- half-Heusler LiMgP (F-43m): hybrid DFT (HSE06) volume of the unit cell (Z = 4) 213.8 Å³
- Al8 As5 Sb3 (P-42m): r2SCAN+rVV10 volume of the unit cell 400.3 Å³, number of formula units Z 1
- Co1 Ir2 Zn1 (I-4m2): DFT (r2SCAN) volume of the conventional unit cell 103.5 Å³, number of formula units Z 2
- zinc-blende CdTe (F-43m): DFT (LDA) cell volume 260.4 Å³, number of formula units Z 4
- Ba2 Fe1 O6 Re1 (Fm-3m): DFT (r2SCAN) cell volume V 522.4 Å³, number of formula units Z 4
- Zn3S2Se (R3m): Stillinger-Weber (force field) unit cell volume (hexagonal axes) 375.7 Å³, number of formula units Z 3
- β-LiGaO2: DFT (PBEsol) conventional cell volume 172.3 Å³, number of atoms in the cell 16
- Co1 Mn2 O5 (P21): r2SCAN+U volume of the conventional unit cell 658.6 Å³, number of formula units Z 8
- Co8 Ni2 Pt1 (C2/m): DFT (PBEsol) cell volume 239.8 Å³, number of atoms in the cell 22
- Al8 Ga4 La2 Pd1 Pt1 (I4/mmm): PET-MAD-S 1.6 (machine-learned potential) volume of the conventional unit cell 602.7 Å³, number of formula units Z 2
- In3 Na3 O8 Pt1 (R-3m): DFT (r2SCAN) unit cell volume (hexagonal axes, 45 atoms) 582.3 Å³
- C14H14Cl2HgN2O (P-1): PET-MAD-S 1.6+D3(BJ) (machine-learned potential) cell volume 745.9 Å³, number of atoms in the cell 68
- B6 Mn1 Re2 (Cmcm): DFT (r2SCAN) conventional cell volume (Z = 4) 311.0 Å³
- Mn2 O3 (Ia-3): OFR2 conventional cell volume 827.6 Å³, number of formula units Z 16
- I1 In2 Li1 Se3 (P1): PET-MAD-S 1.6 (machine-learned potential) unit cell volume (7 atoms) 212.7 Å³
- wurtzite MgSe (P63mc): PET-OMAD-S (machine-learned potential) volume of the unit cell 104.6 Å³, number of atoms in the cell 4
- Ag5 Ti3 (Amm2): hybrid DFT (HSE06) conventional cell volume (16 atoms) 278.7 Å³, volume per atom 17.42 Å³
- Fe1 K1 O2 (Ima2): r2SCAN+U unit cell volume 256.3 Å³, number of atoms in the cell 16
- elpasolite K2NaAlF6: DFT (PBE) cell volume V (40 atoms) 563.0 Å³
- Ni2 O3 (R-3c): r2SCAN+U cell volume V (hexagonal axes, 30 atoms) 273.3 Å³
- Ba5As2OTe (P4/mmm): hybrid DFT (HSE06) unit cell volume (9 atoms) 324.5 Å³
- cubic CsPbF3 (Pm-3m): PBEsol+D3 volume of the unit cell (5 atoms) 108.9 Å³
- In2 Pd1 (P4/mmm): AM05 volume of the unit cell 62.39 Å³, number of atoms in the cell 3
- Au2 K3 Na1 Sb2 (Pm): DFT (PBEsol) cell volume 247.7 Å³, number of atoms in the cell 8, volume per atom 30.97 Å³
- antifluorite Mg2Pb: DFT (r2SCAN) unit cell volume (12 atoms) 317.7 Å³
- C4 Si3 (C2/m): hybrid DFT (HSE06) cell volume V (28 atoms) 276.4 Å³, volume per atom 9.871 Å³
- O8 Sr3 Ta2 (Pm): DFT (r2SCAN) volume of the unit cell (Z = 1) 198.8 Å³
- GaAl31Sb38 (R3): r2SCAN+rVV10 unit-cell volume (hexagonal axes) 6254 Å³, number of formula units Z 3
- Rb1 Se2 Ti1 (C2/c): DFT (r2SCAN) cell volume (16 atoms) 528.4 Å³, volume per atom 33.02 Å³
- In1 Ni1 Si1 (I4mm): PET-OMat-S (machine-learned potential) unit-cell volume 98.12 Å³, number of atoms in the cell 6, volume per atom 16.35 Å³
- Ge1 Pb1 S6 Se2 Zr2 (Cm): DFT (LDA) cell volume 519.3 Å³, number of formula units Z 2
- Na1 O4 Rb1 Zn3 (Cm): DFT (r2SCAN) unit-cell volume 246.4 Å³, number of atoms in the cell 18, volume per atom 13.69 Å³